Simulation summary

| compound | space group | system | theory | remark | result |
|---|---|---|---|---|---|
| anti-Th3P4-type Tb4Bi3 | - | (100)-oriented surface, half a plane of Bi termination above 2 Tb | r2SCAN+rVV10 | 4f moments left out | sphere-integrated magnetisation of the outermost terbium atoms 0.32 Bohr magnetons |
| InGaNAs | Pm | - | HISS | - | DOS near E_F (about ±0.2 eV) 0.099 states/eV per atom |
| Zr2Mo3Co | R-3m | - | DFT-r2SCAN | - | electric field gradient V_zz at Zr -3.51 ×10²¹ V/m²; Zr quadrupolar asymmetry parameter η_Q 0.04; magnitude of the Zr quadrupole coupling constant 14.9 MHz; highest NQR transition frequency for Zr 4.48 MHz; electric field gradient V_zz at Mo -5.23 ×10²¹ V/m²; Mo quadrupolar asymmetry parameter η_Q 0.64 |
| Y6Bi5Se | C2/m | - | r2SCAN+rVV10 | - | electric field gradient V_zz at Se 0.35 ×10²¹ V/m²; Se quadrupolar asymmetry parameter η_Q 0.48 |
| PtAg4 | R-3m | - | DFT-r2SCAN | - | Re(ε) at 633 nm -13; imaginary part of the dielectric function at 633 nm 6.8 |
| Gd2Ni12P7 | P-6 | - | DFT-r2SCAN | - | bulk modulus K 183 GPa |
| BaSn2S3 | P2_1/m | holes | r2SCAN + SOC | - | thermopower S with 1e+18 carriers/cm³ at 900 K 608 uV/K; thermopower S with 1e+19 carriers/cm³ at 900 K 410 uV/K; thermopower S with 1e+20 carriers/cm³ at 900 K 217 uV/K; thermopower S with 1e+21 carriers/cm³ at 900 K 54 uV/K |
| Sc(HCO2)3 | R-3c | - | r2SCAN+rVV10 | - | mean Bader effective charge Q_B of Sc 2.22 e; mean Bader effective charge Q_B of H 0.11 e; mean Bader effective charge Q_B of C 1.74 e; mean Bader effective charge Q_B of O -1.30 e |
| NdOsSi3 | I4mm | - | DFT-r2SCAN | - | 1D u_rms(Nd) at 0 K 0.034 Å; 1D u_rms(Os) at 0 K 0.027 Å; 1D u_rms(Si) at 0 K 0.052 Å |
| Rb6SnBr8 | R-3 | - | DFT-HSE06 | - | calculated band gap 4.28 eV |
| BiO2 | Pmc2_1 | - | DFT-r2SCAN | - | total (electronic + ionic) dielectric constant 16.2 |
| CsAsCl4 | P2_1 | - | r2SCAN+rVV10 | - | b-axis electron effective mass 0.23 m₀ |